{"compound": "AlNi2Cu5", "space_group": "C2/m", "system": "at 15 GPa", "method": "DFT-r2SCAN", "longest distance from Al to its first shell of neighbours [Å]": 2.503, "change in volume [%]": -7.082}
{"compound": "C₈H₂₆Al₂N₄", "space_group": "P1̄", "system": "at 3 GPa", "method": "r2SCAN+D3(BJ)", "longest distance from Al to its first shell of neighbours [Å]": 1.575, "change in volume [%]": -14.94}